DFT results

Compound	Space group	Case	Theory	Remark	Result
amorphous SiCaPOx (Si:Ca:P = 50:40:10)	-	-	r²SCAN+rVV10	a learned potential made the glass	vibrational entropy (300 K) 2.01 k_B per atom; zero-point vibrational energy (ZPVE) 90.2 meV/atom
amorphous Ge25Sb17Se44Te14	-	-	r²SCAN+rVV10	a learned potential made the glass	vibrational entropy (300 K) 5.22 k_B per atom; zero-point vibrational energy (ZPVE) 23.8 meV/atom
trigonal Ba2Rh4InSn	#164	-	r2SCAN meta-GGA	-	atomization energy per atom 4.39 eV/atom; DOS at EF 0.42 per eV per atom; bare Sommerfeld coefficient 7.84 mJ/(mol K²); mass density 7.46 g/cm^3; formation energy E_f calculated with spin–orbit coupling (SOC) -0.451 eV/atom
monoclinic CuClI	#12	two-dimensional crystal, 1 layer	PBEsol+DMFT	-	electronic specific heat coefficient 5.796 mJ/(mol K²)
monoclinic Ag2Au3Ge	#11	-	r2SCAN meta-GGA	-	E_above_hull 78 meV/atom; atomization energy per atom 3.30 eV/atom; DOS at EF 0.24 per eV per atom; bare Sommerfeld coefficient 3.36 mJ/(mol K²); mass density 13.8 g/cm^3; formation energy E_f calculated with spin–orbit coupling (SOC) 0.023 eV/atom
monoclinic ordered Mo0.25W0.75	#10	on the lattice of TiW3	PBEsol+DMFT	-	electronic specific heat coefficient 1.141 mJ/(mol K²)
half-Heusler TiPdSn	F-43m	-	r2SCAN meta-GGA	-	lowest zone-center optical phonon frequency (negative if imaginary) 191.2 cm^-1; average linear CTE at 300 K 8.196 ×10⁻⁶ K⁻¹; Grüneisen γ(300 K) 1.635; Cp at 300 K 71.22 J/(mol K); standard entropy at 298.15 K 97.35 J/(mol K)
rhombohedral Sr3MgPt8	#160	-	r2SCAN meta-GGA	-	E_above_hull 34 meV/atom; atomization energy per atom 5.23 eV/atom; DOS at EF 0.54 per eV per atom; bare Sommerfeld coefficient 15.2 mJ/(mol K²); mass density 13.3 g/cm^3; formation energy E_f calculated with spin–orbit coupling (SOC) -0.825 eV/atom
SrZn2GaAl	I4mm	-	r2SCAN meta-GGA	-	E_above_hull 42 meV/atom; atomization energy per atom 2.57 eV/atom; DOS at EF 0.33 per eV per atom; bare Sommerfeld coefficient 3.85 mJ/(mol K²); mass density 5.10 g/cm^3
amorphous LaHfAlOx (La:Hf:Al = 37:34:29)	-	-	r²SCAN+rVV10	a learned potential made the glass	vibrational entropy (300 K) 2.51 k_B per atom; zero-point vibrational energy (ZPVE) 67.1 meV/atom
monoclinic NbSnS3Se	#6	-	PBEsol+DMFT	-	electronic specific heat coefficient 8.796 mJ/(mol K²)
NbWC2	Pmc21	2 + 2 superlattice	PBEsol+DMFT	-	electronic specific heat coefficient 5.336 mJ/(mol K²)
tetragonal La2FeS4	#119	-	PET-OMat, harmonic, at constant volume, on a structure that the potential relaxed and DFT didn't	-	lattice specific heat Cv at 298 K (harmonic phonons, ML potential) 163.1 J/(mol K)
rhombohedral La6Ru2IrAu	#146	-	r2SCAN meta-GGA	-	E_above_hull 77 meV/atom; atomization energy per atom 5.15 eV/atom; DOS at EF 0.49 per eV per atom; bare Sommerfeld coefficient 11.6 mJ/(mol K²); mass density 7.74 g/cm^3; formation energy E_f calculated with spin–orbit coupling (SOC) -0.464 eV/atom
HfZr2S6	C2/m	-	r²SCAN+rVV10	-	vibrational entropy at 50 K 26.1 J/(mol K); vibrational entropy at 100 K 76.5 J/(mol K); vibrational entropy at 200 K 179.1 J/(mol K); vibrational entropy at 298 K 255.6 J/(mol K); vibrational entropy at 600 K 404.1 J/(mol K); vibrational entropy at 1000 K 516.6 J/(mol K)
Ba5SrO6	C2/m	-	r2SCAN meta-GGA	-	constant-volume heat capacity (Cv, 50 K) 97 J/(mol K); constant-volume heat capacity (Cv, 100 K) 192 J/(mol K); constant-volume heat capacity (Cv, 200 K) 259 J/(mol K); constant-volume heat capacity (Cv, 298 K) 280 J/(mol K); constant-volume heat capacity (Cv, 600 K) 294 J/(mol K); constant-volume heat capacity (Cv, 1000 K) 298 J/(mol K)
FePd4Au3	P4/mmm	-	r2SCAN meta-GGA	-	E_above_hull 0.0 meV/atom; atomization energy per atom 4.06 eV/atom; DOS at EF 0.31 per eV per atom; bare Sommerfeld coefficient 5.84 mJ/(mol K²); mass density 14.25 g/cm^3; formation energy E_f calculated with spin–orbit coupling (SOC) -0.146 eV/atom
tetragonal Sr2MgPt4Al3	#115	-	r2SCAN meta-GGA	-	E_above_hull 3 meV/atom; atomization energy per atom 4.89 eV/atom; DOS at EF 0.40 per eV per atom; bare Sommerfeld coefficient 9.5 mJ/(mol K²); mass density 8.75 g/cm^3; formation energy E_f calculated with spin–orbit coupling (SOC) -0.984 eV/atom
MnB4	Immm	+1.5% biaxial strain in the (001) plane, other dimensions held	PBEsol+DMFT	-	electronic specific heat coefficient 10.975 mJ/(mol K²)
hexagonal Ti4AuSnC2	#187	-	r2SCAN meta-GGA	-	E_above_hull 26 meV/atom; atomization energy per atom 5.85 eV/atom; DOS at EF 0.66 per eV per atom; bare Sommerfeld coefficient 12.40 mJ/(mol K²); mass density 7.68 g/cm^3; formation energy E_f calculated with spin–orbit coupling (SOC) -0.773 eV/atom
V2MoRh9	R3m	-	r2SCAN meta-GGA	-	E_above_hull 6 meV/atom; atomization energy per atom 5.69 eV/atom; DOS at EF 0.60 per eV per atom; bare Sommerfeld coefficient 17.0 mJ/(mol K²); mass density 11.4 g/cm^3
cubic Sr4Cu	#221	-	r2SCAN meta-GGA	-	E_above_hull 47 meV/atom; atomization energy per atom 2.20 eV/atom; DOS at EF 0.78 per eV per atom; bare Sommerfeld coefficient 9.25 mJ/(mol K²); mass density 2.93 g/cm^3
cubic Sr2CoNbO6	#225	-	r²SCAN+U	-	vibrational entropy at 50 K 11 J/(mol K); vibrational entropy at 100 K 49 J/(mol K); vibrational entropy at 200 K 132 J/(mol K); vibrational entropy at 298 K 202 J/(mol K); vibrational entropy at 600 K 352 J/(mol K); vibrational entropy at 1000 K 474 J/(mol K)
Mg2Co3Si	P63/mmc	-	r2SCAN meta-GGA	-	E_above_hull 0.0 meV/atom; atomization energy per atom 3.91 eV/atom; DOS at EF 0.62 per eV per atom; bare Sommerfeld coefficient 8.76 mJ/(mol K²); mass density 5.31 g/cm^3